* SiSO [I212121]: WC (remark: doubtful: the cell and its end members may not have kept one structure) energy of mixing from SiS2 and SiO2 in the I-42d structure 102.6 meV/atom